At the HSE06+D3(BJ) level, TiHf2Se6 in #12 shows a conventional cell volume of 420.8 Å³ and a number of atoms in the cell of 18.
According to rVV10, ZnCdO2 in #99 has a volume of the unit cell of 169.3 Å³, a number of formula units Z of 3 and a volume per atom of 14.11 Å³.
According to PBE+D3(BJ), orthorhombic antimony triselenide has a unit cell volume of 526.9 Å³ and a number of atoms in the cell of 20.
At the DFT (PBE) level, Mn5Ir4Pd in P4/mmm shows a volume of the unit cell (Z = 1) of 136.2 Å³ and a volume per atom of 13.62 Å³.
According to r2SCAN meta-GGA, Al3Ir3Si in #166 has a volume of the unit cell (hexagonal axes, 21 atoms) of 307.7 Å³ and a volume per atom of 14.65 Å³.
At the PET-OMat-S (machine-learned potential) level, GaBa in #166 shows a conventional cell volume (hexagonal axes, Z = 6) of 482.8 Å³.
According to DFT (PBE), ZnAu in #194 has a volume of the conventional unit cell (4 atoms) of 74.72 Å³ and a volume per atom of 18.68 Å³.
According to r2SCAN meta-GGA, SrLi2C3 in #139 has a volume of the unit cell of 148.9 Å³, a number of atoms in the cell of 12 and a volume per atom of 12.41 Å³.
At the r2SCAN meta-GGA level, HfLi2RbCsSe4 in #3 shows a cell volume V (Z = 1) of 280.9 Å³.
According to r2SCAN meta-GGA, CaMnGe in Amm2 has a unit cell volume (Z = 10) of 633.3 Å³ and a volume per atom of 21.11 Å³.
At the r2SCAN+U level, Pu2NaCl8 in #2 shows a volume of the unit cell of 317.8 Å³ and a number of atoms in the cell of 11.
According to r2SCAN meta-GGA, Pd2YCaP2 in #164 has a unit-cell volume of 115.8 Å³, a number of formula units Z of 1 and a volume per atom of 19.30 Å³.